r2SCAN gives La2ZnPdO6 [P2_1/c, monoclinic] (remark: without LO-TO splitting) a top zone-centre optical mode of 610 cm⁻¹.

r2SCAN gives β-Ta [P4_2/mnm, tetragonal] (at T = 300 K) a frequency below which phonons contribute 50% of κ_L of 56 cm⁻¹ and a frequency below which phonons contribute 90% of κ_L of 130 cm⁻¹.

r2SCAN gives La2SnF8 [C2/m] a calculated a_V (lowest direct gap) of -0.95 eV and a B of 60.4 GPa.

PET-OMat-S (machine-learned potential) predicts that Sc4Ag2HgAl [R-3m, rhombohedral] (at the lattice parameters of Sc4Ag2ZnAl) has a shear modulus (VRH average) of 34.11 GPa, a VRH-averaged elastic modulus E of 90.97 GPa, an elastic constant C11 of 152.7 GPa, an elastic constant C12 of 66.46 GPa, an elastic constant C13 of 53.58 GPa and an elastic constant C33 of 167.2 GPa.

MS2 gives CaLa2ZrO6 [R-3] a median photon energy of the optical transitions of 8.431 eV.

PBEsol gives Sr2NiCuSb2 [P-6m2, hexagonal] an atomic volume of 24.9 Å3/atom.

r2SCAN predicts that La2CuScS5 [Cmc2_1, orthorhombic] has an E_above_hull of 16 meV/atom, a cohesive energy (E_coh) of 5.47 eV per atom and a theoretical density of 4.76 g/cm3.

HSE06 gives K2Li2PuO4 [C2/m] a calculated band gap of 3.44 eV.

r2SCAN predicts that LaNiSb [P63mc] has a ratio of absorption cross-section to particle volume for a small sphere suspended in water at wavelengths of 400 to 700 nm of 16 μm²/μm³ and a ratio of absorption cross-section to particle volume for a small sphere suspended in water at wavelengths of 700 to 1350 nm of 5.5 μm²/μm³.

r2SCAN gives La3Pd4Al7 [C2/m, monoclinic] a G-modulus of 36.1 GPa, an elastic modulus of 96.1 GPa, a Poisson coefficient of 0.33, a theoretical density of 6.17 g/cm3, a B of 94.0 GPa and a universal elastic anisotropy index of 0.44.

r2SCAN + spin-orbit coupling gives holes in CsCl-type RbBr [Pm-3m, cubic] a Seebeck coefficient at 300 K and a carrier concentration of 1e+18 cm⁻³ of 745 μV/K, a Seebeck coefficient at 300 K and a carrier concentration of 1e+19 cm⁻³ of 547 μV/K, a Seebeck coefficient at 300 K and a carrier concentration of 1e+20 cm⁻³ of 352 μV/K and a Seebeck coefficient at 300 K and a carrier concentration of 1e+21 cm⁻³ of 177 μV/K.

r2SCAN+rVV10 predicts that Cd2Cl3F [C2/m, monoclinic] has a NN Cd–F separation of 2.25 Å and a NN Cd–Cl separation of 2.58 Å.

HSE06 predicts that the (100) SrEr2O4 surface [Pnma, orthorhombic] (terminated by half a layer of Sr, with O beneath, from the bulk band edges) (remark: 4f levels left out) has a surface electron affinity (EA) of -0.97 eV.

r2SCAN gives Ag3In2AlO6 [C2/m, monoclinic] a static relative permittivity of 9.0.

r2SCAN predicts that Y4CoBi [P21/c] has a calculated band gap of 0.00 eV.

r2SCAN + spin-orbit coupling gives Mg6ZrO8 [Fm-3m, cubic] a spin splitting of the valence band of 0.00 meV, a linear spin-splitting coefficient for holes of 0.00 eV Å, a SOC-induced conduction-band spin splitting of 0.00 meV and a CB spin-splitting coefficient α of 0.00 eV Å.